BaPtF6 (space group R-3m) was studied in r2SCAN meta-GGA (remark: has imaginary modes), where its most imaginary phonon frequency equals -52 cm-1, its highest phonon frequency equals 623 cm-1 and its highest longitudinal phonon frequency at gamma equals 614 cm-1.
AgTe (space group Pnma, orthorhombic) was studied in r2SCAN+rVV10 (remark: has imaginary modes), where its most imaginary phonon frequency equals -13 cm-1, its highest phonon frequency equals 155 cm-1 and its highest longitudinal phonon frequency at gamma equals 155 cm-1.